YIn4 in Imma | r2SCAN meta-GGA | colour CIELAB (L*): 89 | colour CIELAB (a*): 0.00 | colour CIELAB (b*): 0.00 | colour CIELAB (C*): 0.00
perovskite CaTcO₃ | r2SCAN meta-GGA | bulk over shear modulus: 2.08 | longitudinal sound speed: 7.65 km/s | transverse sound speed: 4.14 km/s | mean sound speed: 4.62 km/s | Debye temperature: 608 K | minimum lattice thermal conductivity: 1.7 W/(m K)
Cs3(B12H12)Cl in R-3m, holes | r²SCAN with spin–orbit coupling | Seebeck coefficient at 600 K (doping 1e+18 per cm³): 811 μV/K | Seebeck coefficient at 600 K (doping 1e+19 per cm³): 613 μV/K | Seebeck coefficient at 600 K (doping 1e+20 per cm³): 414 μV/K | Seebeck coefficient at 600 K (doping 1e+21 per cm³): 213 μV/K
beta-Sb2Te3 in C2/m | HSE06 hybrid DFT | theoretical band gap with spin-orbit coupling: 0.00 eV; vs experimental value: Sb2Te3 (phase not stated): band gap = 0.3 eV (approximate value, p-type)
S1 Se1 Te2 Zn4 in #8, +3% strain along the [010] axis, no transverse cell relaxation | N12 | theoretical smallest direct gap: 0.520 eV
MnFe6Co in R-3m | r2SCAN meta-GGA | net magnetic moment: 2.68 μB/atom
K1 Mo1 O2 in #166 | HSE06 hybrid DFT | formation energy: -1.61 eV/atom
Ru₄H₃BC₁₂O₁₂ in #8 | r²SCAN+rVV10 | electrons per atom (filled shells, Ru 4d): 7.1 | band centre from the valence band top (filled shells, Ru 4d): -2.66 eV | electrons per atom (filled shells, H 1s): 1.0 | band centre from the valence band top (filled shells, H 1s): -4.26 eV | electrons per atom (filled shells, B 2p): 2.6 | band centre from the valence band top (filled shells, B 2p): -3.43 eV